formula, space group, method, C44 [GPa], Poisson's ratio (Voigt–Reuss–Hill average), polycrystalline P-wave velocity [km s⁻¹], polycrystalline transverse sound velocity [km s⁻¹], Debye temperature from elastic wave velocities [K]
LaAl2Si2, No. 164, PET-OMAD-S (machine-learned potential), 43.98, 0.362, 5.168, 2.406, 292.4